Compound; Space group; System; Functional; Remark; Result
orthorhombic Mg9Ni4Sc11; Cmmm; -; r²SCAN; -; "EFG tensor eigenvalue Vzz for Ni 4.92 ×10²¹ V/m²; asymmetry parameter η of the Ni EFG tensor 0.88; size of the Ni NMR quadrupolar coupling CQ 19.3 MHz; Ni NQR frequency ν_NQR (highest line) 10.8 MHz"
monoclinic Cl8FrPd2; P2/m; -; r2SCAN+rVV10; -; D(EF) 0.10 per eV per atom
triclinic K4O4Sn; P-1; Va_O, Wyckoff position 2i (0.03, 0.8, 0.88); HSE06; further charges may be stable; "transition level ε(2+/0) measured from the VBM 2.31 eV; transition level ε(2+/0) measured down from the CBM 1.70 eV"
scheelite-type HfO4Si; -; -; r²SCAN; -; "ν of the strongest IR band 852 cm^-1; highest infrared intensity among the vibrational modes 2390 km/mol; total intensity of the IR-active modes 5843 km/mol; highest infrared-active longitudinal optical mode frequency 1025 cm^-1"
triclinic Co3Mn3O16Sb2; P1; -; r2SCAN+U; -; electron effective mass me* (5° off the b-axis) 23 m_e
hexagonal MnTe2Ti6; P-62m; -; r²SCAN; -; formation energy -0.38 eV per atom
tetragonal B4Os; I4_1/acd; -; HSE06; -; cell volume per atom 7.8 A^3/atom
monoclinic K2O6Pu3; C2/m; -; r²SCAN; -; cell volume per atom 18.7 A^3/atom
tetragonal Ca2La4Pd5Pt; I4/mmm; -; PET-OMat-S (machine-learned potential); -; "shear sound speed (polycrystalline) 1.558 km/s; θD from the mean sound velocity 180.5 K"
1T-VTe2; P-3m1; -3% biaxial strain in the (0001) plane; r2SCAN+D3(BJ); -; (0001) out-of-plane strain 5.806 %
Fe–Sc–B glass (74 at.% Fe, 13 at.% Sc and 13 at.% B); -; -; r²SCAN; a learned potential made the glass; "harmonic phonon specific heat at 500 K 0.491 J/(g K); harmonic phonon specific heat at 600 K 0.497 J/(g K)"
tetragonal CGa2Ni2Y; P4/mmm; -; MACE-MPA-0 (machine-learned potential); -; frequency of the lowest Γ-point optical mode (negative values denote imaginary frequencies) 60.72 cm^-1
orthorhombic Al5Ca2Cu5; Pmmm; (001) surface plane, CaAl-terminated, with Cu beneath; r²SCAN; -; E_vac − EF 3.47 eV
triclinic AsGa2In3Sb4; P1; Mg_In (next to 1 As and 3 Sb), 1-in-9 replacement; HSE06; -; "calculated largest energy gap near the Fermi level 0.315 eV; calculated highest occupied to lowest unoccupied eigenvalue gap 0.000 eV"
monoclinic Na2ScTe4Y; P2/m; -; r2SCAN+rVV10; -; "conduction-band effective mass along b 0.48 m_e; CB effective mass me* at 6° from the a* direction 0.64 m_e; me* at 6° from c 1.0 m_e"
tetragonal PtV; P4/mmm; (100) biaxial strain, ε = +1.5%; HSE12s; -; frequency of the lowest Γ-point optical mode (negative values denote imaginary frequencies) 162.7 cm^-1
tetragonal Al3Ge3Hf2; P-4m2; -; r²SCAN; -; "wavelength at the reflectance minimum 620 nm; reflectance R(λ_dip) 57 %"
TlCoF3; Pm-3m; -; r2SCAN+U; -; formation energy -2.21 eV per atom
orthorhombic AlF3; Cmcm; -; r²SCAN; -; highest infrared-active longitudinal optical mode frequency 797 cm^-1
tetragonal Co3Ga2Mg; P4/mmm; -; r²SCAN; -; D(EF) 0.37 per eV per atom
tetragonal GeHg2P4Si; I-4; -; r²SCAN; -; "rms thermal displacement of P atoms parallel to c at 298 K 0.094 angstrom; u_rms,⊥c(P, 298 K) 0.089 angstrom"
cubic Nb3Sb2Te5; I-43m; at 300 kelvin; r²SCAN; -; "third-order anharmonic force in classically sampled thermal configurations as a percent of the harmonic force 12; four-phonon scattering as a percentage of all scattering of heat-carrying phonons 2; percentage of lattice thermal conductivity from wave-like tunnelling 2"
SiSb; C2/m; -; r2SCAN+rVV10 and r2SCAN; -; "conduction-band Fröhlich electron–phonon coupling constant 0.031; polaronic binding energy of a conduction electron 0.65 meV; Fröhlich polaron coupling constant for holes 0.038; stabilisation energy of the hole polaron 0.74 meV; mean polar LO phonon energy 20 meV"
Ni6InBi; P4/mmm; -; r²SCAN; -; "nickel 3d density of states at the Fermi energy per eV per nickel atom 0.70; indium 5s density of states at the Fermi energy per eV per indium atom 0.045; indium 5p density of states at the Fermi energy per eV per indium atom 0.045; bismuth 6s density of states at the Fermi energy per eV per bismuth atom 0.002; bismuth 6p density of states at the Fermi energy per eV per bismuth atom 0.10"
Rb2Hf3OF12; R-3m; at 300 K; r²SCAN; -; "κph ∥ a 1.5 W/m-K; lattice thermal conductivity along the b axis 1.5 W/m-K; κL,c 0.65 W/m-K"
orthorhombic Br9C2La5; Pnma; -; r2SCAN+rVV10; -; "hull distance 0.0 meV per atom; atomisation energy per atom 5.05 eV per atom; calculated density 5.17 g/cm3"
WMoSe4; P-6m2; -; r2SCAN and r2SCAN+rVV10; -; highest infrared-active longitudinal optical mode frequency 355 cm^-1
orthorhombic OSc3Zn; Cmcm; -; r²SCAN; -; "Drude plasma energy 2.4 eV; root-mean-square Fermi velocity 0.30 ×10⁶ m/s; N(EF) for both spins 0.41 per eV per atom; electron–phonon mass-enhancement parameter λ 0.22; electron–phonon transport coupling constant λtr 0.27; λtr-weighted median phonon energy 19 meV"
LaInO3; P63cm; -; r²SCAN; -; electron effective mass 0.44 m_e
tetragonal Ba2OSc2Sn2; I4/mmm; -; r²SCAN; -; bulk elastic modulus 41 GPa
CsAu(110)/Ge(110) interface; -; -; r2SCAN+rVV10; -; "work of separation (WoS) 1.04 J m⁻²; shortest nearest-neighbor distance across the interface 2.52 angstrom"
TlV3O8; P21/m; (001) surface; r²SCAN; -; surface energy per unit area 0.14 J m⁻²